Computed values

When TlHF2 in I4/mcm is calculated with hybrid DFT (HSE06), the cell volume V (Z = 4) is 259.7 Å³.
When Cs2CO3 in P21/c is calculated with SCAN, the cell volume V is 502.6 Å³ and the number of formula units Z is 4.
We ran DFT (LDA) on CdC2N2Se2 in C2/c and found that its cell volume V (Z = 4) is 496.2 Å³ and its volume per atom is 17.72 Å³.
We ran r2SCAN+rVV10 on monoclinic K$_2$Li$_2$ThSe$_4$ in C2/m and found that its cell volume V (Z = 2) is 481.5 Å³ and its volume per atom is 26.75 Å³.
When monoclinic RbCuCoF$_7$ in P2$_1$ is calculated with r2SCAN+U, the cell volume V is 271.0 Å³ and the number of formula units Z is 2.
We ran DFT (LDA) on tetragonal CdAs$_2$ in I4$_1$22 and found that its cell volume V (12 atoms) is 288.8 Å³.
We ran r2SCAN+rVV10 on Rb2PdCl4 in P4/mmm and found that its cell volume V is 219.2 Å³ and its number of formula units Z is 1.
When cubic Y$_{12}$Co$_6$Au in Im$\bar{3}$ is calculated with DFT (r2SCAN), the cell volume V (38 atoms) is 901.4 Å³.
When trigonal Co$_2$Si$_3$ in P$\bar{3}$m1 is calculated with SevenNet-l3i5 (machine-learned potential), the cell volume V is 59.95 Å³, the number of atoms in the cell is 5 and the volume per atom is 11.99 Å³.
When La5AgS8 in F-43m is calculated with DFT (PBEsol), the cell volume V (Z = 4) is 1628 Å³.
We ran rSCAN on monoclinic BeCuSeTe in Cc and found that its cell volume V (Z = 4) is 338.1 Å³.
We ran DFT (r2SCAN) on orthorhombic Sc$_4$NiSi$_8$ in Pmm2 and found that its cell volume V (Z = 1) is 211.0 Å³.
We ran DFT (r2SCAN) on monoclinic CrFeAs$_4$ in P2/m and found that its cell volume V is 98.70 Å³ and its number of formula units Z is 1.
We ran DFT (r2SCAN) on Hf2AgPdCu2 in I4/mmm and found that its cell volume V is 390.2 Å³ and its number of atoms in the cell is 24.
We ran DFT (PBEsol) on rhombohedral CaLa$_2$CrO$_6$ in R$\bar{3}$ and found that its cell volume V (hexagonal axes, Z = 3) is 385.9 Å³.
We ran DFT (r2SCAN) on tetragonal Rh$_2$NiZn$_4$ in I4/mmm and found that its cell volume V (14 atoms) is 197.9 Å³ and its volume per atom is 14.14 Å³.
When monoclinic RbSc$_4$Zr$_3$N$_8$ in P2/m is calculated with DFT (r2SCAN), the cell volume V (Z = 2) is 406.7 Å³ and the volume per atom is 12.71 Å³.
We ran DFT (r2SCAN) on body-centered cubic Ag and found that its cell volume V (2 atoms) is 34.99 Å³.
We ran DFT (r2SCAN) on triclinic Cu$_2$ZnPbS$_2$Se$_2$ in P1 and found that its cell volume V (8 atoms) is 177.8 Å³.
When monoclinic Cs$_2$Cd$_2$Te$_3$ in C2/c is calculated with DFT (r2SCAN), the cell volume V (56 atoms) is 2350 Å³.
We ran OFR2 on dimorphite (As4S3) in Pnma and found that its cell volume V (Z = 4) is 749.8 Å³.
When monoclinic Cu$_2$SnSe$_2$S in Cc is calculated with DFT (r2SCAN), the cell volume V (Z = 4) is 531.1 Å³ and the volume per atom is 22.13 Å³.
When rhombohedral InGa$_6$N$_7$ in R3 is calculated with DFT (r2SCAN), the cell volume V (hexagonal axes, Z = 3) is 500.0 Å³ and the volume per atom is 11.90 Å³.
When half-Heusler LiInGe is calculated with PET-OMAD-S (machine-learned potential), the cell volume V is 249.0 Å³, the number of formula units Z is 4 and the volume per atom is 20.75 Å³.